## BaAg2SiSe4 (I-42m)
r2SCAN+rVV10 results
volume of the conventional unit cell: 412.3 Å³
number of atoms in the cell: 16

## Ba3Os2Tc2O12 (R-3m, #166)
r2SCAN results
conventional cell volume (hexagonal axes): 749.0 Å³
number of formula units Z: 3
volume per atom: 13.14 Å³